Formula	Symmetry	Method	Result
Ti2Ga3	P4/m	r²SCAN	pressure coefficient of the highest-frequency mode 3.9 cm-1/GPa; Grueneisen coefficient of the highest-lying vibrational mode 1.62; lowest mode Grüneisen parameter γ_i, excluding modes below 50 cm-1 1.2; bulk modulus (K) 119 GPa
La10Ru2Br15	P-1	r²SCAN+rVV10	ΔH_f -1.81 eV atom⁻¹